First-principles data

formula & symmetry & functional & result \\
\hline
La$_4$In$_2$C & I4$_1$/amd & DFT-r2SCAN & energy above the convex hull 39 meV atom⁻¹; cohesive energy per atom 4.50 eV per atom; DOS at the Fermi level 0.73 per eV per atom; bare electronic specific heat coefficient γ 11.97 mJ/(mol K²); density 6.51 g/cm3 \\
Ba$_8$PdAu$_2$In & P2/m & DFT-r2SCAN & energy above the convex hull 65 meV atom⁻¹; cohesive energy per atom 2.91 eV per atom; DOS at the Fermi level 0.97 per eV per atom; bare electronic specific heat coefficient γ 27.4 mJ/(mol K²); density 4.69 g/cm3; formation energy per atom including spin-orbit coupling -0.442 eV per atom \\
ScZrIr2Ga4 & Amm2 & DFT-r2SCAN & energy above the convex hull 30 meV atom⁻¹; cohesive energy per atom 5.19 eV per atom; DOS at the Fermi level 0.53 per eV per atom; bare electronic specific heat coefficient γ 10.00 mJ/(mol K²); density 9.97 g/cm3; formation energy per atom including spin-orbit coupling -0.773 eV per atom \\
Sc$_2$ZrTiCo$_4$ & P4/mmm & PBEsol+DMFT & Sommerfeld coefficient γ 36.096 mJ/(mol K²) \\